First-principles data

| crystal | space group | functional | result |
|---|---|---|---|
| antiperovskite SnCo3C | - | DFT-r2SCAN | volume of the unit cell (5 atoms) 55.95 Å³; volume per atom 11.19 Å³ |
| Ag3RbTe2 | C2/m | DFT-r2SCAN | volume of the unit cell 697.1 Å³; number of atoms in the cell 24 |
| Sn2SrSb2As4 | P-3m1 | DFT-PBEsol | volume of the unit cell 235.1 Å³; number of formula units Z 1; volume per atom 26.12 Å³ |
| In2Au3Ti | P4/mmm | DFT-PBEsol | volume of the unit cell (Z = 1) 111.0 Å³ |
| ScLuY6O2 | Fm-3m | rVV10 | volume of the unit cell (Z = 4) 942.3 Å³; volume per atom 23.56 Å³ |
| Al3B2As5 | I-4m2 | DFT-HSE06 | volume of the unit cell (Z = 2) 377.0 Å³ |
| Pd3PtGe2Ga2 | Pm | SevenNet-l3i5 (machine-learned potential) | volume of the unit cell 133.2 Å³; number of formula units Z 1 |
| Zr3HfO8 | I-42m | DFT-PBEsol | volume of the unit cell 264.5 Å³; number of formula units Z 2 |